[PBEsol] AgBS₃ (space group P2₁/c): unit cell volume (20 atoms) = 379.0 Å³, volume per atom = 18.95 Å³
[r2SCAN] TaMnGe (space group Pnma): cell volume V = 176.4 Å³, number of formula units Z = 4
[r2SCAN+SOC] Sc₂SnN₃ (space group Immm): volume of the conventional unit cell (Z = 2) = 147.3 Å³
[r2SCAN] monoclinic BiSbO₄ (space group C2/c): volume of the conventional unit cell (24 atoms) = 341.0 Å³, volume per atom = 14.21 Å³
[r2SCAN] Ra2ZnWO6 (space group Fm-3m): unit cell volume (Z = 4) = 560.9 Å³
[PBE0] tetragonal RbH₂PO₄: cell volume = 426.6 Å³, number of atoms in the cell = 32
[PET-MAD-S 1.6 (machine-learned potential)] hcp Cd: volume of the unit cell = 44.56 Å³, number of atoms in the cell = 2
[r2SCANh] Lu₆In₅SbO₁₈ (space group P1): unit cell volume (Z = 1) = 402.0 Å³